Computed values

Calculations on C₁₂H₁₁ClN₄O₄ [P1̄, #2] with r2SCAN+rVV10 yield a distance to the convex hull of 309 meV/atom, a cohesive energy of the solid of 4.92 eV per atom and a theoretical density of 1.65 g/cm3. Calculations on NdPdZn [P-62m] with r2SCAN yield a worst-axis resistivity scaling figure of merit ρ_0 × λ of 22.6 ×10⁻¹⁶ Ω m². With r2SCAN, we obtain for MgH₄C₄O₆ [C2/c, #15] a modulus of elasticity in shear of 21.4 GPa, a modulus of elasticity in tension of 55.2 GPa, a Poisson's ratio σ of 0.29, a theoretical density of 2.01 g/cm3, a bulk modulus of 41.2 GPa and a universal anisotropy index A^U of 1.4. Calculations on Cr(110) on top of GaN(101̄0) with r2SCAN+rVV10 (remark: this method failed its lab check) yield a work of interfacial separation per unit area of 2.77 J/m2, a metal–substrate work of adhesion W_a (not exceeding 2σ_metal) of 2.77 J/m2 and a Young's contact angle of 97 °. Calculations on a Ti-on-Ta substitution (Ti_Ta) in AgCu₂TaSe₄ [P4̄2m, #111] (at the allowed chemical potentials that minimize its formation energy) with r2SCAN+rVV10 with HSE06 band edges yield a formation energy in the 0 charge state with the Fermi level at the valence band maximum of 0.98 eV and a formation energy in the -1 charge state with the Fermi level at the valence band maximum of 1.24 eV. Calculations on the Ca–Sr complex (Ca_Zr–Sr_Zr) in monoclinic ZrO₂ [P2₁/c, #14] with HSE06 (remark: the host may rearrange around Ca_Zr–Sr_Zr(+1); a lower state of Ca_Zr–Sr_Zr(+1) may be missing; the host may rearrange around Ca_Zr–Sr_Zr(0)) yield a (+/0) donor level above the valence band of 0.85 eV and a (+/0) donor level below the conduction band of 4.36 eV. With r2SCAN+rVV10 shifted to the HSE06 gap, we obtain for C₄H₁₄CuK₂N₆O₈ [P2₁/c, #14] a RI (long-wavelength limit) of 1.59, a high-frequency dielectric constant of 2.53, an index of refraction at 589 nm of 1.60, an optical anisotropy Δn in the long-wavelength limit of 0.200, a birefringence (λ = 589 nm) of 0.212 and an Abbe number (ν_d) of 55. Calculations on C4H8Br2CuN2O4 [C2/c] with HSE06 yield a highest Cu on-site moment magnitude within atom-centered spheres of 0.70 μ_B. With r2SCAN, we obtain for YZrAl2 [Pmmm] a density of electronic states at ε_F of 0.60 per eV per atom. Calculations on Tl₃MnSn₂Te₆ [C2/m, #12] with r2SCAN+rVV10 yield a Te 5p partial density of states at the Fermi level per eV per Te atom of 0.57. Calculations on MnPd15Au4 [P4/mmm] with r2SCAN yield a Mn 3d orbital occupancy per atom of 5.4, a mean energy of the filled manganese 3d states measured from the Fermi level of -2.80 eV, a Pd 4d orbital occupancy per atom of 9.3, a mean energy of the filled palladium 4d states measured from the Fermi level of -2.36 eV, an Au 5d orbital occupancy per atom of 9.7 and a mean energy of the filled gold 5d states measured from the Fermi level of -3.99 eV. With HSE06, we obtain for a-As₂₇Ge₁₂Sb₅Se₅₆ (remark: a learned potential made the glass) a computed electronic gap not counting tail states of 2.125 eV. Calculations on PbThI₆ [P3̄1c, #163] with r2SCAN shifted to the HSE06 gap + spin-orbit coupling yield a RI at 589 nm (polarization ⊥ c) of 2.63 and an index of refraction along c at a wavelength of 589 nm of 2.67. Calculations on CaVP₂O₇ [P1̄, #2] (300 K) with r2SCAN+U yield a third- to second-order force ratio F_3/F_2 in percent at classical thermal displacements of 13, a percent of heat-carrying phonon scattering due to four-phonon processes of 15 and a wave-like tunneling share of κ_L in percent of 17. Calculations on Sc₄RhCo₂Hg [R3̄m, #166] (-2.4% biaxial strain parallel to (0001)) with PBEsol+DMFT yield a largest lasting magnetic moment of any d shell in the paramagnetic regime of 0.323 μ_B, a maximum equal-time d-shell moment of 1.452 μ_B and a QP mass enhancement of 1.351. With r2SCAN, we obtain for Ag3VO4 [I-42m] a formation enthalpy of -1.20 eV per atom. Calculations on the (112̄0) Nb₅Sn surface [P3̄m1, #164] with r2SCAN yield a surface formation energy of 1.99 J/m2. With HSE06 + spin-orbit coupling, we obtain for conduction electrons in Ca₂Al₂O₅ [Ima2, #46] a maximum S²σ/τ at 300 K of 2.8 ×10¹⁰ W/(m K² s), a maximum S²σ/τ at 600 K of 7.6 ×10¹⁰ W/(m K² s) and a maximum S²σ/τ at 900 K of 13 ×10¹⁰ W/(m K² s). Calculations on LaInO₃ [P6₃/mmc, #194] with r2SCAN yield an elastic constant C11 of 211 GPa, an elastic constant C12 of 107 GPa, an elastic constant C13 of 111 GPa, an elastic constant C33 of 194 GPa and an elastic constant C44 of 64.5 GPa. Calculations on the (011) YAg₂CuF₈ surface [P1̄, #2] (terminated by half a plane of Cu over F) with r2SCAN yield a site-projected magnetic moment of the outermost Cu atoms of 0.77 μ_B. Calculations on TaMnCo [Imma] with r2SCAN yield a net magnetic moment μ of 1.07 μB per atom. With r2SCAN, we obtain for V₃Zn₂N [P4₁32, #213] an average on-site force constant of V of 226 N/m, an average on-site force constant of Zn of 167 N/m and an average on-site force constant of N of 267 N/m. With HSE06, we obtain for As on C's site next to O on C's site in C [Fd-3m] (remark: As_C–O_C(-1) is lower with its parts further apart) a total magnetization for charge state q = -1 of 0 μ_B. Calculations on LaPdAl [Pnma, #62] with r2SCAN yield a mean net atomic charge of La from Bader analysis of 1.34 e, a mean net atomic charge of Pd from Bader analysis of -2.01 e and a mean net atomic charge of Al from Bader analysis of 0.68 e. Calculations on a-Al₀.₇₇Y₀.₁₂K₀.₁₁O₁.₃₉ with r2SCAN+rVV10 (remark: a learned potential made the glass) yield a mass per unit volume of 3.18 g/cm3. Calculations on Mg₃AgIn₄ [C2/m, #12] with r2SCAN yield a formation enthalpy of -0.03 eV per atom. With r2SCAN + spin-orbit coupling, we obtain for electrons in Ba2ZnF6 [I4/mmm] a maximum S²σ/τ at 300 K of 3.2 ×10¹⁰ W/(m K² s), a maximum S²σ/τ at 600 K of 8.6 ×10¹⁰ W/(m K² s) and a maximum S²σ/τ at 900 K of 15 ×10¹⁰ W/(m K² s). With r2SCAN+U+rVV10, we obtain for Cs₂CoI₄ [Pnma, #62] a bulk-to-shear modulus ratio of 2.45, a longitudinal sound velocity of 2.05 km s⁻¹, a sound velocity v_T (shear mode) of 1.06 km s⁻¹, an average sound speed v_avg of 1.18 km s⁻¹, a Debye temperature (Θ_D) of 99 K and a κ_L,min of 0.18 W m-1 K-1. Calculations on ScAlF₆ [Fm3̄m, #225] with r2SCAN yield a density-of-states mass of conduction electrons of 31 mₑ, a CB effective density of states at 300 K of 4.4e+21 cm⁻³, an E_CB2 − E_CB1 of 0.00 eV, a hole eff. mass of 3.6 mₑ, a valence-band density-of-states effective mass of 17 mₑ and a hole effective density of states (Nv) at 300 K of 1.7e+21 cm⁻³. Calculations on MnP₅O₁₅ [P2₁/m, #11] with r2SCAN+U+rVV10 shifted to the HSE06 gap yield a RI (long-wavelength limit) of 1.73, a high-frequency dielectric constant of 3.00, an index of refraction at 589 nm of 1.82, an optical anisotropy Δn in the long-wavelength limit of 0.136, a birefringence (λ = 589 nm) of 0.153 and an E_onset (direct absorption, α = 1/μm) of 2.21 eV. Calculations on In₂Al₄As₃Bi₃ [P3m1, #156] with PET-OMAD-S+D3(BJ) (machine-learned potential) yield a formation enthalpy of 0.02 eV per atom. Calculations on Rb₃I₂Cl [P3̄m1, #164] with r2SCAN+rVV10 shifted to the HSE06 gap yield an E_onset (direct absorption, α = 1/μm) of 4.94 eV, a computed onset energy in excess of the band gap E_g of 0.04 eV, an E_onset (direct absorption, α = 10/μm) of 5.94 eV, an α at 589 nm (direct transitions only) of 0.00 per μm and a limiting efficiency of a 0.5-micrometre-thick solar cell based on the direct absorption spectrum of 0.0 %.